HSE06 predicts that Fe migration by the interstitial mechanism in GaN (wurtzite, charge +2, unpaired electrons: 4) (remark: this method missed its lab check) has an Em in the (0 0 1) plane of 0.98 eV.
RPA+ on r2SCAN's orbitals gives Fᵢ migration in tetragonal SnO (singly negative) (remark: this method missed its lab check) an Em in the (0 0 1) plane of 0.15 eV.